Calculated properties

r²SCAN with spin-orbit coupling, self-consistent gives TlBiFe2O5 in P4/mmm a self-consistent anisotropy constant K in r2SCAN of -1.41 MJ/m³ and a self-consistent anisotropy energy per magnetic atom in r2SCAN of -0.527 meV.
r²SCAN with spin-orbit coupling, self-consistent predicts that IrFeCa$_{3}$O$_{6}$ in R$\bar{3}$c, No. 167 has a self-consistent anisotropy constant K in r2SCAN of 2.39 MJ/m³ and a self-consistent anisotropy energy per magnetic atom in r2SCAN of 1.962 meV.